First-principles data

C15 ScIr2 in Fd-3m
functional: PBE+D3
cell volume V: 394.8 Å³
number of atoms in the cell: 24

Mg3Zn2S2SeTe2 in Cm, No. 8
functional: PET-OMat-S (machine-learned potential)
cell volume V: 528.9 Å³
number of formula units Z: 2